First-principles data

formula & space group & functional & remark & result \\
\hline
WMoTe4 & P-6m2 & DFT-LDA & - & unit cell volume (6 atoms) 142.7 Å³ \\
SnGe3SSe3 & Pmm2 & PET-OMat-S (machine-learned potential) & - & unit cell volume 193.8 Å³; number of formula units Z 1 \\
AlCr$_3$Mn$_2$Se$_8$ & R$\bar{3}$m & r2SCAN meta-GGA & - & unit cell volume (hexagonal axes, Z = 3) 909.7 Å³ \\
Cr$_8$N & P4$_2$/mnm & SevenNet-l3i5 (machine-learned potential) & - & unit cell volume (Z = 2) 205.4 Å³ \\
Ti4Si3Pt & Cmmm & DFT (PBEsol) & doubtful: it relaxed to a cell whose proportions differ from the given one's by over 8% & unit cell volume 227.6 Å³; number of formula units Z 2 \\
Mo$_2$HgTe$_4$ & P$\bar{3}$m1 & HSEsol & - & unit cell volume 354.6 Å³; number of atoms in the cell 14 \\
Ga4AlGeSb4 & I-4 & r2SCAN meta-GGA & - & unit cell volume 554.4 Å³; number of formula units Z 2; volume per atom 27.72 Å³ \\
MnIrZn4 & Immm & MACE-MPA-0 (machine-learned potential) & not the ground state & unit cell volume 167.8 Å³; number of atoms in the cell 12; volume per atom 13.99 Å³ \\
ScCa$_2$SbO$_6$ & Fm$\bar{3}$m & HSE06 hybrid DFT & - & unit cell volume (Z = 4) 507.7 Å³ \\
Zr$_2$SSe$_3$ & P1 & r²SCAN+D3(BJ) & - & unit cell volume 149.4 Å³; number of formula units Z 1 \\
Na2MgSbH & P4/mmm & DFT-LDA & - & unit cell volume (5 atoms) 91.65 Å³; volume per atom 18.33 Å³ \\
cadmium diarsenide & P4$_1$2$_1$2 & HSE06 hybrid DFT & - & unit cell volume 661.5 Å³; number of formula units Z 8 \\
Al$_3$AuIn$_3$Ge$_2$ & P$\bar{6}$2m & r2SCAN meta-GGA & - & unit cell volume 179.8 Å³; number of formula units Z 1 \\
Rb31SrLaTi7O32 & P1 & r²SCANh & - & unit cell volume 1568 Å³; number of formula units Z 1; volume per atom 21.78 Å³ \\
Cu$_2$KSe$_2$ & I4/mmm & r²SCAN+rVV10 & - & unit cell volume 208.9 Å³; number of atoms in the cell 10 \\
GaIn$_2$BiS$_6$ & P2$_1$/m & r²SCAN+rVV10 & - & unit cell volume 465.4 Å³; number of atoms in the cell 20; volume per atom 23.27 Å³ \\
cubic BaTiO3 & Pm-3m & DFT-LDA & - & unit cell volume (Z = 1) 61.49 Å³ \\
Bi$_2$Pb$_2$Se$_5$ & P$\bar{3}$m1 & r²SCAN+rVV10 & - & unit cell volume (Z = 1) 261.5 Å³ \\
C49 hafnium disilicide & Cmcm & HSE06 hybrid DFT & - & unit cell volume 194.5 Å³; number of formula units Z 4; volume per atom 16.21 Å³ \\
CuLi$_2$Sb & F$\bar{4}$3m & HSE06 hybrid DFT & - & unit cell volume 252.6 Å³; number of atoms in the cell 16 \\
ordered Hf$_{0.5}$Zr$_{0.5}$C & R$\bar{3}$m & SevenNet-0 (machine-learned potential) & - & unit cell volume (hexagonal axes, 12 atoms) 154.4 Å³ \\
TaMo2N & C2/m & DFT (PBEsol) & - & unit cell volume (8 atoms) 106.2 Å³; volume per atom 13.27 Å³ \\
Ru$_2$IrNb$_3$ & P4/mmm & vdW-DF2 & - & unit cell volume (6 atoms) 103.4 Å³ \\
PtTa & P4/mmm & DFT-LDA & - & unit cell volume (2 atoms) 31.08 Å³ \\
Fe3Si & Fm-3m & revPBE+D3 & - & unit cell volume (Z = 4) 169.0 Å³ \\
TlAl2N2 & P3m1 & r2SCAN meta-GGA & - & unit cell volume (Z = 2) 142.2 Å³; volume per atom 14.22 Å³ \\
Al$_2$Ru & Fddd & PET-OMat-S+D3(BJ) (machine-learned potential) & - & unit cell volume (Z = 8) 327.2 Å³ \\
DyCoO3 & Pnma & r2SCAN meta-GGA & - & unit cell volume (Z = 4) 203.4 Å³ \\
zinc-blende CdTe & F-43m & DFT (PBE) & - & unit cell volume 290.1 Å³; number of atoms in the cell 8 \\
Co$_2$FeS$_4$ & C2/m & SevenNet-l3i5 (machine-learned potential) & - & unit cell volume (Z = 2) 194.2 Å³ \\
Cu3BS4 & I-42m & r2SCAN meta-GGA & - & unit cell volume (Z = 2) 250.8 Å³ \\
Sc$_2$PBr$_2$Cl & Pmmm & DFT-LDA & - & unit cell volume 137.5 Å³; number of formula units Z 1 \\